formula	space group	method	remark	net magnetic moment [μB per formula unit]
ThPt2Si2	P4/nmm	r2SCAN	-	0.00
Cu₃V	Pm3̄m	MS1	another spin order may be lower	3.31